Q: What does r2SCAN with HSE06 band edges give for TaMoN on a β-Ga2O3(001) substrate (remark: this method failed its lab check)?
A: The electron injection barrier is -0.05 eV and the hole injection barrier is 4.24 eV.

Task: estimate the DFT-r2SCAN result for tetragonal cadmium oxyorthosilicate in P4/nmm, No. 129.
Answer: highest polar longitudinal optical phonon frequency 1012 cm-1

Q: What does r2SCAN and r2SCAN+rVV10 give for 6R-lead diiodide in R-3m, No. 166?
A: The static dielectric constant is 15.8.
Experiment gives PbI2 (P-3m1) a static permittivity of 20.8 (at 0.5-1 MHz).

Q: What does r2SCAN+rVV10 give for rhombohedral Ba2RhCu2 in R-3m, No. 166?
A: The energy per unit area required to peel a layer from the bulk is 39.6 meV/Å², the energy per atom required to isolate a layer from the bulk is 128 meV atom⁻¹, the interlayer binding energy for an energetically more favourable stacking is 41.7 meV/Å², the N(EF) of the monolayer is 0.54 per eV per atom and the work function of the layer is 2.81 eV.